Crystal; Symmetry; Functional; Remark; Result
L12 SnPt₃; Pm-3m; DFT (PBEsol); -; unit cell volume (4 atoms) 64.31 Å³
Pt6Ir4AlCo; Amm2; N12; not the ground state; unit cell volume (Z = 2) 343.4 Å³